Within r2SCAN with HSE06 band edges, 6H-SiC(0001) with a CaGe2 overlayer (remark: this method failed its lab check) is found to have a Schottky barrier to the conduction band of 1.11 eV and a Schottky barrier to the valence band of 1.79 eV.
Within rev-vdW-DF2, monoclinic In2Ag2SeS3 (#5) is found to have a theoretical lowest direct bandgap of 0.15 eV.
Within r2SCAN, BiInO2 (P63/mmc) is found to have a B_0 of 126 GPa.
Ba2Au4In3Ga (P-4m2) was studied in r2SCAN, where its ω_p equals 4.40 eV, its rms electron group velocity at E_F equals 5.88 ×10⁵ m/s, its interconnect figure of merit ρλ equals 15.8 ×10⁻¹⁶ Ω m², its ħω_p,min equals 3.36 eV, its max. plasma freq. equals 4.84 eV and its figure of merit ρλ along the optimal transport axis equals 12.6 ×10⁻¹⁶ Ω m².